We ran r2SCAN+rVV10 on monoclinic Ag2MgP2S6 in C2/c and found that its CV at 50 K is 66 J/(mol K), its CV at 100 K is 133 J/(mol K), its CV at 200 K is 206 J/(mol K), its CV at 298 K is 236 J/(mol K), its CV at 600 K is 263 J/(mol K) and its CV at 1000 K is 271 J/(mol K).
We ran DFT (r2SCAN) on Co2PdPtSi2 in P4mm and found that its energy above the convex hull is 74 meV/atom, its E_coh per atom is 5.22 eV/atom, its Fermi-level density of states is 0.64 per eV per atom, its γ_bare is 9.06 mJ/(mol K²), its theoretical density is 10.5 g/cm^3 and its formation energy with SOC is -0.449 eV/atom.
When orthorhombic SrCa5 in Amm2 is calculated with DFT (r2SCAN), the energy above the convex hull is 0.0 meV/atom, the E_coh per atom is 2.04 eV/atom, the Fermi-level density of states is 0.46 per eV per atom, the γ_bare is 6.42 mJ/(mol K²) and the theoretical density is 1.76 g/cm^3.
We ran PBEsol+DMFT on monoclinic PtCo2Cu3 in Pm and found that its Sommerfeld parameter γ is 97.08 mJ/(mol K²).
When tetragonal TiIr2Pd in P4/mmm is calculated with DFT (r2SCAN), the energy above the convex hull is 81 meV/atom, the E_coh per atom is 6.42 eV/atom, the Fermi-level density of states is 0.49 per eV per atom, the γ_bare is 4.60 mJ/(mol K²), the theoretical density is 15.57 g/cm^3 and the formation energy with SOC is -0.660 eV/atom.
We ran DFT (r2SCAN) on La3Ga2Sn2 in Immm and found that its energy above the convex hull is 25 meV/atom, its E_coh per atom is 4.28 eV/atom, its Fermi-level density of states is 0.48 per eV per atom, its γ_bare is 7.91 mJ/(mol K²), its theoretical density is 6.57 g/cm^3 and its formation energy with SOC is -0.855 eV/atom.
When tetragonal potassium tetraperoxotantalate (K3Ta(O2)4) in I-42m is calculated with DFT (r2SCAN), the CV at 50 K is 67 J/(mol K), the CV at 100 K is 132 J/(mol K), the CV at 200 K is 202 J/(mol K), the CV at 298 K is 238 J/(mol K), the CV at 600 K is 278 J/(mol K) and the CV at 1000 K is 292 J/(mol K).
When LiRh4ZnGa2 in P4/mmm is calculated with PBEsol+DMFT, the Sommerfeld parameter γ is 7.968 mJ/(mol K²).